Au₄InSb₃ (gold indium antimonide) in Cmmm; r²SCAN+rVV10; resistivity times mean free path: 9.9 10⁻¹⁶ Ω m²; resistivity times mean free path, along the best axis: 9.0 10⁻¹⁶ Ω m²; resistivity times mean free path, along the worst axis: 10.5 10⁻¹⁶ Ω m²; spin polarisation of the current, negative for the minority spin: 0.00 %